Simulation summary

According to r²SCAN+SOC, RhAs [P63/mmc] has a volume of the unit cell of 64.56 Å³ and a number of formula units Z of 2.

At the r²SCAN+rVV10 level, In4Sb3P [No. 25] shows a volume of the unit cell (8 atoms) of 257.1 Å³.

According to MACE-MPA-0 (machine-learned potential), InAlPAs [No. 25] has a volume of the unit cell of 198.8 Å³ and a number of formula units Z of 2.

According to r²SCAN+rVV10, PbBiAsO5 [No. 2] has a volume of the unit cell (Z = 2) of 246.0 Å³ and a volume per atom of 15.38 Å³.

According to PBE+U, silver cobalt oxide [No. 166] has a volume of the unit cell (hexagonal axes) of 129.5 Å³ and a number of formula units Z of 3.

At the r2SCAN meta-GGA level, Fe31Si12 [P321] shows a volume of the unit cell of 500.9 Å³ and a number of formula units Z of 1.

According to r2SCAN meta-GGA, ScZr7Co16In8 [No. 160] has a volume of the unit cell (hexagonal axes) of 1509 Å³ and a number of formula units Z of 3.

According to EAM (force field), TiWCo9Cu [No. 160] has a volume of the unit cell (hexagonal axes) of 434.8 Å³, a number of atoms in the cell of 36 and a volume per atom of 12.08 Å³.

According to HSE06+D3(BJ), C4N5S3 [P-1] has a volume of the unit cell of 324.9 Å³ and a number of formula units Z of 2.

According to DFT (PBEsol), AsGa2AlSb4 [No. 115] has a volume of the unit cell of 240.1 Å³ and a number of formula units Z of 1.

At the r2SCAN meta-GGA level, Y8Zr [No. 139] shows a volume of the unit cell (18 atoms) of 577.1 Å³.

At the PET-OMAD-S (machine-learned potential) level, Mg3Cd3S4Se2 [No. 156] shows a volume of the unit cell (Z = 1) of 297.5 Å³.

According to PET-MAD-S 1.6 (machine-learned potential), Sn3HgSeTe3 [No. 38] has a volume of the unit cell of 512.4 Å³ and a number of atoms in the cell of 16.

According to SOGGA, AuCuGa2Te2Se2 [C2] has a volume of the unit cell (16 atoms) of 400.8 Å³.

According to r2SCAN meta-GGA, Sc2Ti2N3 [C2/m] has a volume of the unit cell (14 atoms) of 166.6 Å³.

At the r²SCAN+rVV10 level, NpSeBr [Pmmn] shows a volume of the unit cell (6 atoms) of 195.4 Å³ and a volume per atom of 32.56 Å³.

According to DFT (PBEsol), cubic niobium-tin has a volume of the unit cell (Z = 2) of 145.1 Å³ and a volume per atom of 18.14 Å³.

According to MACE-MPA-0 (machine-learned potential), WAu [No. 221] has a volume of the unit cell of 33.72 Å³ and a number of atoms in the cell of 2.

According to DFT (PBE), BaTa2O6 [C2/m] has a volume of the unit cell (18 atoms) of 289.4 Å³.

At the DFT-LDA level, AlIn3Sb4 [No. 215] shows a volume of the unit cell of 256.4 Å³ and a number of atoms in the cell of 8.

According to r2SCAN meta-GGA, Tl9GaTi3O12 [No. 6] has a volume of the unit cell of 484.0 Å³ and a number of atoms in the cell of 25.

At the r2SCAN meta-GGA level, Cs2CaCdSb2 [No. 115] shows a volume of the unit cell of 238.6 Å³, a number of atoms in the cell of 6 and a volume per atom of 39.76 Å³.

At the r2SCAN meta-GGA level, Zn3S2Se [No. 156] shows a volume of the unit cell (Z = 1) of 123.5 Å³.

At the AM05 level, sudburyite (PdSb) [P63/mmc] shows a volume of the unit cell (4 atoms) of 81.88 Å³ and a volume per atom of 20.47 Å³.

According to PET-MAD-S 1.6 (machine-learned potential), LaSc2Ga4 [No. 71] has a volume of the unit cell (14 atoms) of 303.6 Å³ and a volume per atom of 21.69 Å³.

At the DFT (PBE) level, Ge5Si3 [No. 156] shows a volume of the unit cell (8 atoms) of 180.0 Å³ and a volume per atom of 22.50 Å³.

According to DFT (PBEsol), o-hafnium oxide [No. 29] has a volume of the unit cell (Z = 4) of 132.7 Å³.

According to r2SCAN meta-GGA, Ta5C3P2 [No. 166] has a volume of the unit cell (hexagonal axes) of 386.9 Å³, a number of formula units Z of 3 and a volume per atom of 12.90 Å³.

According to r²SCAN+rVV10, SnSb2Te3 [P-3m1] has a volume of the unit cell of 382.4 Å³, a number of atoms in the cell of 12 and a volume per atom of 31.87 Å³.

At the r2SCAN meta-GGA level, CaIrSi3 [No. 107] shows a volume of the unit cell of 172.9 Å³ and a number of atoms in the cell of 10.

At the DFT (PBEsol) level, Na2MoCl4F2 [No. 12] shows a volume of the unit cell of 363.7 Å³ and a number of atoms in the cell of 18.

According to r2SCAN meta-GGA, Ti2TaGe2 [No. 127] has a volume of the unit cell of 160.1 Å³, a number of formula units Z of 2 and a volume per atom of 16.01 Å³.